Crystal	Symmetry	Case	Method	D(E) averaged from about 0.2 eV below to about 0.2 eV above EF [states/eV per atom]
Hg7Ag2	P-31m	with the lattice vectors of Au7Ag2	PBEsol	0.296